- Ca2LaNbO6 (P21/c): r2SCAN meta-GGA hole mass (harmonic mean over directions) 3.161 m_e
- AuPt$_4$Y (F$\bar{4}$3m): r2SCAN meta-GGA interband ε2 (3 eV) 17, interband ε2 (5 eV) 8.4
- InKSbH (R3m): r²SCAN+rVV10 volume 29 Å³/atom
- VTi$_2$Ge$_2$Si$_4$ (C222): HSEsol density of states within about 0.2 eV of the Fermi level 0.257 states/eV per atom
- RhAuIn2 (P4/mmm): r2SCAN meta-GGA unscreened plasma energy of free electrons 6.53 eV, least unscreened plasma energy over polarisations 6.29 eV, lowest plasmon 11.98 eV, plasmonic quality −ε1/ε2 at 633 nm 0.34, sunlight absorbed by an opaque piece 34 %, daylight through a 10 nm film 28 %
- ScHf2TiN4 (P2/m): r2SCAN meta-GGA elastic constant (C44) 194 GPa, elastic constant (C55) 193 GPa, elastic constant (C66) 178 GPa, elastic constant (C15) -23.0 GPa, elastic constant (C25) 22.0 GPa
- GaCu$_2$Ca$_3$ (P4/mmm): GGA-PBEsol lowest optical phonon at the zone centre (negative if imaginary) 78.02 cm⁻¹
- melt-quenched amorphous C$_{13}$H$_{12}$N$_5$Si$_{70}$ (ρ = 2.350 g/cm³): r²SCAN with HSE06's shift (remark: a learned potential made the glass; this method failed a lab check: refractive index) refractive index at 633 nm 3.559
- A-type Y$_2$O$_3$, H$_{\mathrm{i}}$ defect: r²SCAN with HSE06 band edges transition level above valence band (+1/-1) 3.38 eV, transition level below conduction band (+1/-1) 2.36 eV
- WN(10$\bar{1}$2)/BaWO$_4$(001): r²SCAN+rVV10 (remark: this method failed a lab check: work of separation) work of separation 2.13 J/m²
- Mg2ZnCdSe4 (Cm), +2% biaxial strain in the (010) plane: r2SCAN meta-GGA lowest optical phonon at the zone centre (negative if imaginary) 46.60 cm⁻¹, mean electronic relative permittivity 5.222, long-wavelength refractive index (mean over directions) 2.285
- AuBaSb (P6$_3$/mmc), CB electrons: r²SCAN + SOC (remark: The undoped crystal's own electrons and holes change the coefficient by 10 μV/K or more up to 10¹⁹ per cm³ at 300 K, up to 10²⁰ at 600 K and up to 10²⁰ at 900 K, and the second set's often at heavier doping and lower temperature too. Those values, of which some even have their sign reversed, hang on the overlap, and on giving electrons and holes the same relaxation time. r2SCAN can close a real gap) Seebeck coefficient at 600 K (doping 1e+18 per cm³) -8 μV/K, Seebeck coefficient at 600 K (doping 1e+19 per cm³) -13 μV/K, Seebeck coefficient at 600 K (doping 1e+20 per cm³) -60 μV/K, Seebeck coefficient at 600 K (doping 1e+21 per cm³) -61 μV/K
- InZnSr$_4$ (P4/mmm), uniaxial [001] strain of -1.2%: r²SCAN+SOC volume 39 Å³/atom
- As$_2$TeSe$_2$ (R3m), hole transport: HSE06 + SOC highest power factor over relaxation time (300 K) 25 ×10¹⁰ W/(m K² s), highest power factor over relaxation time (600 K) 61 ×10¹⁰ W/(m K² s), highest power factor over relaxation time (900 K) 95 ×10¹⁰ W/(m K² s)
- Pd$_4$BaAs$_6$ (C2/c): r2SCAN meta-GGA volume 20 Å³/atom
- RbNaSeO$_4$ (I$\bar{4}$): r2SCAN meta-GGA formation energy -1.5 eV/atom